SCAN+rVV10 run on TaBAsO in No. 129 finished: cell volume (Z = 2) = 101.7 Å³
SevenNet-0 (machine-learned potential) run on NiIrCoAl in No. 47 (remark: doubtful: it relaxed to a cell whose proportions differ from the given one's by over 8%) finished: cell volume (4 atoms) = 49.89 Å³
rev-vdW-DF2 run on In4C2Ge in No. 160 finished: cell volume (hexagonal axes, Z = 3) = 437.4 Å³
DFT-PBE run on GaPd2V2 in No. 139 finished: cell volume = 143.9 Å³, number of formula units Z = 2
MS2 run on ZrHf in No. 187 finished: cell volume = 44.68 Å³, number of formula units Z = 1
DFT (r2SCAN) run on Au2Mn2OS3 in No. 156 finished: cell volume = 141.4 Å³, number of atoms in the cell = 8, volume per atom = 17.67 Å³
SOGGA11 run on CdHg3ZnTe5 in R3m finished: cell volume (hexagonal axes) = 1112 Å³, number of formula units Z = 3
MACE-MPA-0 (machine-learned potential) run on calcite-type strontium carbonate finished: cell volume (hexagonal axes) = 443.0 Å³, number of formula units Z = 6, volume per atom = 14.77 Å³